Computed values

Calculations on ZrRhSn (P-62m) with r2SCAN yield an unscreened free-carrier plasma energy ħω_p of 2.67 eV, a lowest principal unscreened plasma frequency of 0.94 eV, a lowest plasmon energy of 15.73 eV, a solar-weighted absorptance of an optically thick sample of 47 %, a luminous transmittance of a 10 nm thick film of 17 % and a hyperbolic window width of 0.16 eV. Calculations on Ni5GaAs2 (Immm) with r2SCAN yield an unscreened free-carrier plasma energy ħω_p of 4.17 eV, a lowest principal unscreened plasma frequency of 3.34 eV, a lowest plasmon energy of 18.27 eV, a plasmonic quality factor −ε1/ε2 at 633 nm of 0.47, a solar-weighted absorptance of an optically thick sample of 38 % and a luminous transmittance of a 10 nm thick film of 32 %. With r2SCAN, we obtain for Ba1 P1 Pt1 (P-6m2) an unscreened free-carrier plasma energy ħω_p of 4.62 eV, a lowest principal unscreened plasma frequency of 1.11 eV, a lowest plasmon energy of 12.18 eV, an interband transition threshold of 0.81 eV, a plasmonic quality factor −ε1/ε2 at 633 nm of 0.74 and a solar-weighted absorptance of an optically thick sample of 48 %. With r2SCAN, we obtain for Cd3 Nb1 (Pm-3m) an unscreened free-carrier plasma energy ħω_p of 3.91 eV, a lowest plasmon energy of 11.82 eV, a solar-weighted absorptance of an optically thick sample of 54 %, a luminous transmittance of a 10 nm thick film of 29 % and a mean imaginary part of the interband dielectric function from 800 to 2500 nm of 18. With r2SCAN, we obtain for Ga2 Mg1 Pt4 Y1 (R-3m) an unscreened free-carrier plasma energy ħω_p of 5.28 eV, a lowest principal unscreened plasma frequency of 3.79 eV, a lowest plasmon energy of 13.04 eV, a plasmonic quality factor −ε1/ε2 at 633 nm of 0.60, a solar-weighted absorptance of an optically thick sample of 33 % and a luminous transmittance of a 10 nm thick film of 29 %. Calculations on In6 Sr2 Zn3 (P-62m) with r2SCAN yield an unscreened free-carrier plasma energy ħω_p of 3.36 eV, a lowest principal unscreened plasma frequency of 2.80 eV, a lowest plasmon energy of 11.05 eV, a plasmonic quality factor −ε1/ε2 at 633 nm of 0.02, a solar-weighted absorptance of an optically thick sample of 38 % and a luminous transmittance of a 10 nm thick film of 13 %. With r2SCAN, we obtain for Pd9 W1 Zn2 (P4/mmm) an unscreened free-carrier plasma energy ħω_p of 3.31 eV, a lowest principal unscreened plasma frequency of 2.36 eV, a plasmonic quality factor −ε1/ε2 at 633 nm of 0.38, a solar-weighted absorptance of an optically thick sample of 35 %, a luminous transmittance of a 10 nm thick film of 16 % and a hyperbolic window width of 0.00 eV. Calculations on La5Sn3O (P63/mcm) with r2SCAN yield an unscreened free-carrier plasma energy ħω_p of 1.72 eV, a lowest principal unscreened plasma frequency of 1.67 eV, a lowest plasmon energy of 12.44 eV, a solar-weighted absorptance of an optically thick sample of 54 %, a luminous transmittance of a 10 nm thick film of 27 % and a hyperbolic window width of 0.00 eV. With r2SCAN, we obtain for ordered Mg0.8Zn0.2Pd3 (P4/mmm) an unscreened free-carrier plasma energy ħω_p of 5.20 eV, a lowest principal unscreened plasma frequency of 5.03 eV, a plasmonic quality factor −ε1/ε2 at 633 nm of 0.32, a solar-weighted absorptance of an optically thick sample of 32 %, a luminous transmittance of a 10 nm thick film of 25 % and a hyperbolic window width of 0.00 eV. Calculations on Ga5 Pt2 (C2/c) with r2SCAN yield an unscreened free-carrier plasma energy ħω_p of 3.50 eV, a lowest principal unscreened plasma frequency of 3.14 eV, a lowest plasmon energy of 15.16 eV, a solar-weighted absorptance of an optically thick sample of 39 %, a luminous transmittance of a 10 nm thick film of 13 % and a hyperbolic window width of 0.00 eV. Calculations on BaZnSb2 (I4/mmm) with r²SCAN+rVV10 yield an unscreened free-carrier plasma energy ħω_p of 3.46 eV, a lowest principal unscreened plasma frequency of 0.72 eV, a lowest plasmon energy of 11.79 eV, a solar-weighted absorptance of an optically thick sample of 54 %, a luminous transmittance of a 10 nm thick film of 51 % and a hyperbolic window width of 1.14 eV. Calculations on Ca1 Pd1 Rh1 (Imma) with r2SCAN yield an unscreened free-carrier plasma energy ħω_p of 4.37 eV, a lowest principal unscreened plasma frequency of 3.73 eV, a lowest plasmon energy of 9.04 eV, a plasmonic quality factor −ε1/ε2 at 633 nm of 0.62, a solar-weighted absorptance of an optically thick sample of 34 % and a luminous transmittance of a 10 nm thick film of 28 %.